{"formula": "Ba2Au3Sn6 intermetallic", "sg": "No. 189", "xc": "r2SCAN", "field gradient Vzz (Ba) [×10²¹ V/m²]": -1.30, "field gradient's asymmetry (Ba)": 0.00, "quadrupole coupling size (Ba) [MHz]": 7.43, "highest NQR line (Ba) [MHz]": 3.72}
{"formula": "C8H15ClN4O3", "sg": "No. 2", "xc": "r2SCAN+rVV10", "field gradient Vzz (Cl) [×10²¹ V/m²]": -1.32, "field gradient's asymmetry (Cl)": 0.52, "quadrupole coupling size (Cl) [MHz]": 2.61, "highest NQR line (Cl) [MHz]": 1.36}
{"formula": "Mg8Ir2Cu intermetallic", "sg": "No. 12", "xc": "r2SCAN", "field gradient Vzz (Cu) [×10²¹ V/m²]": 2.61, "field gradient's asymmetry (Cu)": 0.82, "quadrupole coupling size (Cu) [MHz]": 13.9, "highest NQR line (Cu) [MHz]": 7.68}
{"formula": "indium tin selenide In4SnSe4", "sg": "No. 205", "xc": "r2SCAN+rVV10", "field gradient Vzz (Sn) [×10²¹ V/m²]": -0.021, "field gradient's asymmetry (Sn)": 0.00}
{"formula": "La2TiZnAs2O2", "sg": "No. 115", "xc": "r2SCAN", "field gradient Vzz (La) [×10²¹ V/m²]": 6.07, "field gradient's asymmetry (La)": 0.23, "quadrupole coupling size (La) [MHz]": 30.2, "highest NQR line (La) [MHz]": 6.44, "field gradient Vzz (Zn) [×10²¹ V/m²]": 2.97, "field gradient's asymmetry (Zn)": 0.01}